DFT results

Task: estimate the optB88-vdW result for intermetallic YAu2Ga3 in #191.
Answer: density of states within about 0.2 eV of the Fermi energy 0.307 states/eV per atom

Q: What does r²SCAN give for intermetallic BaPd2InGa in #129?
A: The shortest Pd–Ga bond length is 2.57 Å, the shortest Pd–In bond length is 2.80 Å and the shortest Ba–Pd bond length is 3.41 Å.

Q: What does HSE give for Sr3Hg3Sb4 in I-43d?
A: The calculated band gap E_g is 0.53 eV.

Q: What does r²SCAN give for intermetallic Mg3PtGa3 in #12?
A: The E_form is -0.43 eV atom⁻¹.

Q: What does r2SCAN+rVV10 give for C14H13ClO4 in #2?
A: The E_form is -0.28 eV atom⁻¹.

Task: estimate the r²SCAN result for strontium technetium fluoride (SrTc2F11) in #140.
Answer: net magnetization 0.00 μB/atom

Task: estimate the SCAN+rVV10 result for Mn2Cl2BrI in #160.
Answer: net magnetization 1.67 μB/atom

Q: What does r²SCAN give for intermetallic Ba3In4Sn2 in #12?
A: The tin 5s occupation number per atom is 1.4, the mean energy of the filled tin 5s states measured from the Fermi level is -7.43 eV, the tin 5p occupation number per atom is 3.3 and the mean energy of the filled tin 5p states measured from the Fermi level is -2.04 eV.